CaFe4C3 [P4/mmm] was studied in r²SCAN, where its unit cell volume equals 89.84 Å³, its number of formula units Z equals 1 and its volume per atom equals 11.23 Å³. Mg2Zr2Al [I4/mmm] was studied in revTPSS, where its cell volume V (Z = 2) equals 208.5 Å³. YTaN2O [Ima2, orthorhombic] was studied in r²SCAN, where its cell volume (Z = 4) equals 248.5 Å³. Within LDA, Hf4InC2Bi [P-6m2, hexagonal] is found to have a cell volume (Z = 1) of 136.2 Å³. Within r²SCAN, GdAl23Si6O48 [Pm] is found to have a unit-cell volume (Z = 1) of 760.5 Å³. BaHOI [P6_3mc, hexagonal] was studied in r²SCAN, where its conventional cell volume (Z = 2) equals 211.8 Å³. Within r²SCAN, CrB-type SrSi is found to have a unit cell volume of 221.4 Å³ and a number of formula units Z of 4. Within Stillinger-Weber (force field), Cd2ZnHg5S6Se2 [P1, triclinic] is found to have a volume of the conventional unit cell (16 atoms) of 400.6 Å³. Within MS-B86bl, In2SnBi2 [C2/m, monoclinic] is found to have a volume of the conventional unit cell (20 atoms) of 579.7 Å³. Within r²SCAN, YAg2Pb2 [I4/mmm] is found to have a cell volume (10 atoms) of 252.8 Å³. BaRuO4 [Pna2_1, orthorhombic] was studied in r²SCAN, where its unit cell volume (24 atoms) equals 400.6 Å³. Within LDA, K2TaF4Cl2 [P4/mmm] (remark: doubtful: it relaxed to a cell whose proportions differ from the given one's by over 8%) is found to have a cell volume V (Z = 1) of 175.8 Å³. Within LDA, LiMg2Sn [Cm, monoclinic] is found to have a cell volume V of 164.9 Å³ and a number of atoms in the cell of 8. Within r²SCAN, RhNiAgIn3 [Amm2, orthorhombic] is found to have a unit cell volume (12 atoms) of 205.2 Å³. Cs3K2AuBi2 [R-3m, rhombohedral] was studied in PET-OMat-S (machine-learned potential), where its unit cell volume (hexagonal axes) equals 1083 Å³ and its number of formula units Z equals 3. Within r²SCAN+rVV10, Y4BBr6 [Pbam, orthorhombic] is found to have a cell volume (Z = 2) of 684.2 Å³. V2Ru [P-3m1, trigonal] was studied in MACE-MPA-0 (machine-learned potential), where its unit cell volume equals 81.28 Å³ and its number of formula units Z equals 2. Within r²SCAN+SOC, TiTaNbC3 [Imm2] is found to have a unit cell volume of 130.1 Å³ and a number of atoms in the cell of 12. Within rev-vdW-DF2, ScSeI [Pmmn, orthorhombic] is found to have a unit cell volume of 182.9 Å³ and a number of atoms in the cell of 6. Ca2CrMoO8 [I-4m2, tetragonal] was studied in MACE-MPA-0 (machine-learned potential), where its cell volume V equals 358.5 Å³ and its number of atoms in the cell equals 24. delta-Y2S3 was studied in SCAN, where its cell volume V equals 715.5 Å³, its number of atoms in the cell equals 30 and its volume per atom equals 23.85 Å³. Within LDA, MnSe2 [Pa-3, cubic] is found to have a unit cell volume of 190.6 Å³ and a number of formula units Z of 4. Within PBE+D3(BJ), AgP2 [P2_1/c, monoclinic] is found to have a volume of the conventional unit cell of 218.6 Å³ and a number of atoms in the cell of 12. Within GGA-PBEsol, Si2GeSn [R3m, rhombohedral] is found to have a unit cell volume (hexagonal axes) of 287.9 Å³ and a number of formula units Z of 3. Within SevenNet-0+D3(BJ) (machine-learned potential), Mg2Zn3CdO6 [Cm, monoclinic] is found to have a conventional cell volume (24 atoms) of 306.2 Å³. Sc2Te3 [Immm] was studied in GGA-PBEsol, where its conventional cell volume equals 288.1 Å³ and its number of atoms in the cell equals 10. In2GaAl2Sb5 [R3m, rhombohedral] was studied in GGA-PBEsol, where its unit-cell volume (hexagonal axes) equals 935.1 Å³ and its number of atoms in the cell equals 30. Within r²SCAN+D3(BJ), Ca2MgSnN [P4/mmm] is found to have a unit cell volume (Z = 1) of 104.3 Å³ and a volume per atom of 20.86 Å³. CuNiP [F-43m] was studied in r²SCAN, where its cell volume V (12 atoms) equals 150.2 Å³ and its volume per atom equals 12.52 Å³. orthorhombic FeB4 was studied in LDA, where its cell volume equals 68.65 Å³ and its number of formula units Z equals 2. zinc-blende InSb [F-43m] was studied in PBE+D3(BJ), where its conventional cell volume (8 atoms) equals 280.3 Å³ and its volume per atom equals 35.04 Å³. Within r²SCAN, NaRu4O8 [I4/m] is found to have a unit-cell volume (26 atoms) of 272.7 Å³.